First-principles data

Q: What does r2SCAN give for SrCu3Si2 (space group P6/mmm) (same cell size and shape as SrPt3Si2)?
A: The phonon-limited resistivity at 300 K is 28.6 μΩ cm.

Task: estimate the r2SCAN result for CaRhSn2 (space group Cmcm).
Answer: phonon-limited resistivity at 300 K 20.0 μΩ cm

Q: What does r2SCAN give for Y3Ru2Cd (space group P4/mmm) (remark: doubtful)?
A: The phonon-limited resistivity at 300 K is 15.8 μΩ cm.

Q: What does PBEsol give for Lu4C2SSe (space group P-6m2) (remark: doubtful)?
A: The phonon-limited resistivity at 300 K is 67.9 μΩ cm.